Compound; Symmetry; Theory; Result
FeCuZn4; Cmmm, orthorhombic; r²SCAN+SOC; "magnetic anisotropy constant 0.38 MJ/m³; magnetic anisotropy field 2.6 T; magnetic hardness parameter 1.93; bound on the energy product 25 kJ/m³; spin magnetisation 0.36 T"
CrRhAl5; P4/mmm, tetragonal; r²SCAN+SOC; "magnetic anisotropy constant -0.068 MJ/m³; magnetic anisotropy energy -0.046 meV per magnetic atom; spin magnetisation 0.34 T"